DFT results

compound, symmetry, functional, volume of the unit cell [Å³], number of formula units Z
SrLaCuMnO6, Cm, DFT (r2SCAN), 226.6, 2
Y2Pt2Te, P-6m2, r2SCAN+rVV10, 127.1, 1